[DFT-PBE] hexagonal ZnSe (zinc selenide) (No. 194) (remark: doubtful): density of states within about 0.2 eV of the Fermi level = 0.092 states/eV per atom
[DFT (r2SCAN)] cubic LiMgPdSn intermetallic (No. 216): density of states within about 0.2 eV of the Fermi level = 0.254 states/eV per atom, mean Fermi velocity = 10.28 10⁵ m/s
[DFT-PBEsol] hexagonal LaCu2 intermetallic (No. 191), pressurized to 5 GPa: density of states within about 0.2 eV of the Fermi level = 0.601 states/eV per atom, mean Fermi velocity = 5.355 10⁵ m/s, Drude plasma energy (mean over directions) = 5.372 eV, Drude plasma energy (in the basal plane) = 5.754 eV, Drude plasma energy (along c) = 4.512 eV, resistivity times mean free path, ρλ (mean over directions) = 10.58 10⁻¹⁶ Ω m²
[DFT-PBEsol] rhombohedral PtGeO2 (No. 166): density of states within about 0.2 eV of the Fermi level = 0.428 states/eV per atom, mean Fermi velocity = 4.318 10⁵ m/s, shear modulus (Hill average) = 45.20 GPa, Young's modulus (Hill average) = 124.2 GPa, elastic constant C11 = 188.5 GPa, elastic constant C12 = 111.1 GPa
[DFT-PBE] tetragonal GaP (gallium phosphide) (No. 123): density of states within about 0.2 eV of the Fermi level = 0.510 states/eV per atom, mean Fermi velocity = 11.01 10⁵ m/s
[RPBE] antiperovskite La3InN (Pm-3m): density of states within about 0.2 eV of the Fermi level = 0.498 states/eV per atom
[DFT-PBEsol] L12 Pt3Sn (No. 221), pressurized to 4 GPa: density of states within about 0.2 eV of the Fermi level = 0.292 states/eV per atom, mean Fermi velocity = 3.176 10⁵ m/s, Drude plasma energy (mean over directions) = 2.420 eV, resistivity times mean free path, ρλ (mean over directions) = 29.69 10⁻¹⁶ Ω m²
[optB88-vdW] orthorhombic Ni2AlAs (nickel aluminum arsenide) (No. 26), (010) surface, 17.0 Å thick film: density of states within about 0.2 eV of the Fermi level = 0.479 states/eV per atom
[r²SCAN+SOC] rhombohedral AgAuSn intermetallic (No. 160), at the lattice parameters of AgInSn: density of states within about 0.2 eV of the Fermi level = 0.319 states/eV per atom, mean Fermi velocity = 8.201 10⁵ m/s
[DFT (LDA)] cubic NiGa intermetallic (No. 221), at the lattice parameters of RuGa: density of states within about 0.2 eV of the Fermi level = 0.531 states/eV per atom, mean Fermi velocity = 6.193 10⁵ m/s, largest spin moment on one atom = 0.000 μB
[DFT-PBE] rhombohedral Ti3W3Al2 intermetallic (No. 155): density of states within about 0.2 eV of the Fermi level = 1.112 states/eV per atom
[DFT-PBEsol] tetragonal YRh2Ge2 (yttrium rhodium germanide) (No. 139): density of states within about 0.2 eV of the Fermi level = 0.471 states/eV per atom